First-principles data

Q: What does r2SCAN+rVV10 give for AgTlTeO3 (space group Iba2)?
A: The magnetization M is 0.00 μ_B/atom.

Task: estimate the DFT-r2SCAN result for Mn5O8 (space group C2/m).
Answer: magnetization M 0.00 μ_B/atom

Q: What does DFT-r2SCAN give for Ta3Ca4NaS12 (space group I-42d)?
A: The magnetization M is 0.00 μ_B/atom.

Q: What does DFT-r2SCAN give for BaRe2O8 (barium perrhenate) (space group I4/m)?
A: The magnetization M is 0.00 μ_B/atom.

Task: estimate the DFT-r2SCAN result for Be2CuPt (space group P21).
Answer: magnetization M 0.00 μ_B/atom

Q: What does r2SCAN+rVV10 give for CsNaBa2I4 (space group P21/c)?
A: The magnetization M is 0.00 μ_B/atom.

Q: What does r2SCAN+rVV10 give for TaO4Cl (space group P321)?
A: The magnetization M is 0.00 μ_B/atom.

Task: estimate the r2SCAN+rVV10 result for Au2PbS2 (space group C2/c).
Answer: magnetization M 0.00 μ_B/atom